Computed values

| crystal | space group | system | experiment | functional | theoretical bandgap energy [eV] |
|---|---|---|---|---|---|
| InGaAl2O6 | R-3 | - | - | r²SCAN+D3(BJ) | 4.04 |
| Bi4SSe3Te2 | R3m | - | - | HSE06+D3(BJ) | 0.88 |
| monoclinic Sc<sub>4</sub>PAsBi<sub>2</sub> | P2/m | -3% biaxial strain parallel to (010) | - | WC | 0.00 |
| LiCuO2 | I41/amd | - | - | r²SCAN+U | 0.74 |
| orthorhombic CuSrTe$_{3}$Y | Cmcm | - | - | HSE06 hybrid DFT | 1.22 |
| orthorhombic MgZnO<sub>2</sub> | Pmmn | +3% biaxial strain parallel to (100) | Mg0.5Zn0.5O (alloy): band gap 4.5 eV (film) | MN12-SX | 4.10 |
| triclinic KV<sub>4</sub>(P<sub>4</sub>O<sub>13</sub>)(PO<sub>4</sub>)(P<sub>2</sub>O<sub>7</sub>) | P-1 | - | - | r²SCAN+U | 1.59 |
| monoclinic Cs<sub>2</sub>BeO<sub>2</sub> | P2<sub>1</sub>/c | - | - | HSE06 hybrid DFT | 4.41 |